Calculated properties

r²SCAN+rVV10 predicts that a C49 ZrSi₂(010)/rhombohedral Ga₂O₃(011̄2) junction has a minimum atom–atom distance between film and substrate of 2.07 angstrom and a dipole-induced potential shift at the interface of 0.07 eV.